First-principles data

Task: estimate the r2SCAN result for Au(AsF$_6$)F (Imma).
Answer: energy offset ΔE to the next same-spin valence band 0.19 eV

Q: What does r2SCAN+U+rVV10 give for Cs2CaCoCl6 (Fm-3m)?
A: The energy offset ΔE to the next same-spin valence band is 0.00 eV.

Task: estimate the r2SCAN+rVV10 result for RbCaNpBr6 (P-31c).
Answer: energy offset ΔE to the next same-spin valence band 0.00 eV and separation of the valence-band edges of the two spin channels 2.17 eV

Task: estimate the r2SCAN+rVV10 result for Cs$_2$CuBr$_4$ (Pnma).
Answer: energy offset ΔE to the next same-spin valence band 0.00 eV

Task: estimate the r2SCAN result for SrAgF$_4$ (C2/m).
Answer: energy offset ΔE to the next same-spin valence band 0.45 eV

Task: estimate the r2SCAN+U result for ordered Na$_{1.5}$Li$_{0.5}$MoO$_3$ (P$\bar{1}$).
Answer: energy offset ΔE to the next same-spin valence band 0.19 eV

Task: estimate the r2SCAN result for PuNbO$_4$ (C2/c).
Answer: energy offset ΔE to the next same-spin valence band 0.21 eV

Task: estimate the r2SCAN+U result for Ni7(TeO3)6Cl2 (R-3).
Answer: energy offset ΔE to the next same-spin valence band 0.05 eV

Q: What does r2SCAN give for Ba2CuGe2O7 (P-421m)?
A: The energy offset ΔE to the next same-spin valence band is 0.00 eV.

Task: estimate the r2SCAN+rVV10 result for TlAgScCl6 (C2).
Answer: energy offset ΔE to the next same-spin valence band 0.09 eV

Task: estimate the r2SCAN+rVV10 result for Tl$_3$OsCl$_7$ (Cm).
Answer: energy offset ΔE to the next same-spin valence band 0.38 eV

Q: What does r2SCAN+U give for MgMnSi$_2$O$_6$ (C2/c)?
A: The energy offset ΔE to the next same-spin valence band is 0.03 eV.

Q: What does r2SCAN+U give for HoCrTeO6 (P-31c)?
A: The energy offset ΔE to the next same-spin valence band is 0.00 eV.

Task: estimate the r2SCAN result for GdLuCu$_2$O$_2$S$_2$ (P4mm).
Answer: energy offset ΔE to the next same-spin valence band 0.00 eV

Q: What does r2SCAN give for Na$_2$AgTcF$_8$ (Cmmm)?
A: The energy offset ΔE to the next same-spin valence band is 0.00 eV.

Q: What does r2SCAN+U+rVV10 give for K$_2$NaVBr$_6$ (Fm$\bar{3}$m)?
A: The energy offset ΔE to the next same-spin valence band is 0.01 eV.